compound & symmetry & theory & result \\
\hline
AlB2-type MgB$_{2}$ & P6/mmm & DFT (PBE) & conventional cell volume 28.86 Å³; number of formula units Z 1 \\
altaite (PbTe) & - & DFT-LDA & conventional cell volume (Z = 4) 257.7 Å³ \\
NbZrC & P3m1 & DFT (PBE) & conventional cell volume 46.41 Å³; number of atoms in the cell 3 \\
Cu$_{2}$S & P6$_{1}$22 & hybrid DFT (HSE06) & conventional cell volume (18 atoms) 317.5 Å³ \\